R32 Ni3Se2 (10-11)/R-3m Ba2PCl (10-14); r²SCAN+rVV10; minimum distance across the interface d_min 2.13 angstrom; dipole-induced potential shift at the interface 1.63 eV
Imm2 Cu2GeTe3 (010)/P42/mnm TiO2 (110); r²SCAN+rVV10; minimum distance across the interface d_min 2.05 angstrom; dipole-induced potential shift at the interface -0.597 eV
P63/mmc Cd (0001)/Fd-3m La2Hf2O7 (110); r²SCAN+rVV10; minimum distance across the interface d_min 2.35 angstrom; dipole-induced potential shift at the interface 1.06 eV
P-43m Cu3NbS4 (110)/Cmc21 Ge2ON2 (110); r²SCAN+rVV10; minimum distance across the interface d_min 1.86 angstrom